Computed values

r2SCAN+rVV10 run on rhombohedral indium tin chloride InSnCl3 (R-3), Sn-119 Mossbauer data finished: isomer shift against CaSnO3 or SnO2 (Sn) = 3.73 mm/s, quadrupole splitting (Sn) = 1.21 mm/s, field gradient Vzz (Sn) = -14.6 ×10²¹ V/m², field gradient's asymmetry (Sn) = 0.00
r²SCAN run on Sc2Ni2Sn (P4/mbm), 119Sn Mössbauer spectrum finished: isomer shift against CaSnO3 or SnO2 (Sn) = 1.64 mm/s, quadrupole splitting (Sn) = -1.13 mm/s, field gradient Vzz (Sn) = 13.6 ×10²¹ V/m², field gradient's asymmetry (Sn) = 0.00
r2SCAN+rVV10 run on monoclinic Au-In-Sn-Bi compound Au2InSnBi (C2/m), Sn-119 Mossbauer data finished: isomer shift against CaSnO3 or SnO2 (Sn) = 2.55 mm/s, quadrupole splitting (Sn) = -0.26 mm/s, field gradient Vzz (Sn) = 2.98 ×10²¹ V/m², field gradient's asymmetry (Sn) = 0.50
r²SCAN run on Sr2SnGe2 (P4/mbm), 119Sn Mössbauer spectrum finished: isomer shift against CaSnO3 or SnO2 (Sn) = 2.42 mm/s, quadrupole splitting (Sn) = 1.79 mm/s, field gradient Vzz (Sn) = -21.6 ×10²¹ V/m², field gradient's asymmetry (Sn) = 0.00
r2SCAN+rVV10 run on tetragonal francium tin chloride FrSn2Cl5 (I4/mcm), Sn-119 Mossbauer data finished: isomer shift against CaSnO3 or SnO2 (Sn) = 4.00 mm/s, quadrupole splitting (Sn) = -1.33 mm/s, field gradient Vzz (Sn) = 14.6 ×10²¹ V/m², field gradient's asymmetry (Sn) = 0.77
r²SCAN run on tetragonal Mg-In-Sn compound Mg12In3Sn (P4/mmm), Sn-119 Mossbauer data finished: isomer shift against CaSnO3 or SnO2 (Sn) = 2.06 mm/s
r2SCAN+rVV10 run on monoclinic rubidium thallium tin selenide RbTlSnSe3 (C2/m), Sn-119 Mossbauer data finished: isomer shift against CaSnO3 or SnO2 (Sn) = 1.52 mm/s, quadrupole splitting (Sn) = 1.02 mm/s, field gradient Vzz (Sn) = -11.3 ×10²¹ V/m², field gradient's asymmetry (Sn) = 0.74
r²SCAN run on Zn6Ga12Sn (R-3m), 119Sn Mössbauer spectrum finished: isomer shift against CaSnO3 or SnO2 (Sn) = 2.10 mm/s, quadrupole splitting (Sn) = 0.05 mm/s
r2SCAN+rVV10 run on tetragonal barium tin iodide Ba5SnI4 (I4/m), Sn-119 Mossbauer data finished: isomer shift against CaSnO3 or SnO2 (Sn) = 1.99 mm/s, quadrupole splitting (Sn) = -0.42 mm/s, field gradient Vzz (Sn) = 5.08 ×10²¹ V/m², field gradient's asymmetry (Sn) = 0.00
r²SCAN run on tetragonal IrLaNiPSn (P4/nmm), Sn-119 Mossbauer data finished: isomer shift against CaSnO3 or SnO2 (Sn) = 1.66 mm/s, quadrupole splitting (Sn) = 1.34 mm/s, field gradient Vzz (Sn) = -16.2 ×10²¹ V/m², field gradient's asymmetry (Sn) = 0.00
r2SCAN+rVV10 run on tetragonal lead tin selenide PbSnSe2 (P4/mmm), Sn-119 Mossbauer data finished: isomer shift against CaSnO3 or SnO2 (Sn) = 3.72 mm/s, field gradient's asymmetry (Sn) = 0.00
r2SCAN+rVV10 run on Cu2MnSnTe2Se2 (C2), 119Sn Mössbauer spectrum finished: isomer shift against CaSnO3 or SnO2 (Sn) = 2.03 mm/s, quadrupole splitting (Sn) = 0.25 mm/s, field gradient Vzz (Sn) = -2.76 ×10²¹ V/m², field gradient's asymmetry (Sn) = 0.70
r²SCAN run on Ti5Sn3Se (P63/mcm), 119Sn Mössbauer spectrum finished: isomer shift against CaSnO3 or SnO2 (Sn) = 1.72 mm/s, quadrupole splitting (Sn) = -1.16 mm/s, field gradient Vzz (Sn) = 13.0 ×10²¹ V/m², field gradient's asymmetry (Sn) = 0.67
r²SCAN run on hexagonal Y-Ir-Sn compound YIrSn (P-62m), Sn-119 Mossbauer data finished: isomer shift against CaSnO3 or SnO2 (Sn) = 1.62 mm/s, quadrupole splitting (Sn) = 0.30 mm/s, field gradient Vzz (Sn) = -3.40 ×10²¹ V/m², field gradient's asymmetry (Sn) = 0.70
r2SCAN+rVV10 run on monoclinic Sr-Sn-Bi compound Sr3Sn2Bi4 (C2/c), Sn-119 Mossbauer data finished: isomer shift against CaSnO3 or SnO2 (Sn) = 2.50 mm/s, quadrupole splitting (Sn) = 0.98 mm/s, field gradient Vzz (Sn) = 10.3 ×10²¹ V/m², field gradient's asymmetry (Sn) = 0.98
r²SCAN run on rhombohedral gallium tin oxide GaSnO2 (R-3m), Sn-119 Mossbauer data finished: isomer shift against CaSnO3 or SnO2 (Sn) = 2.70 mm/s, quadrupole splitting (Sn) = -1.57 mm/s, field gradient Vzz (Sn) = 18.9 ×10²¹ V/m², field gradient's asymmetry (Sn) = 0.00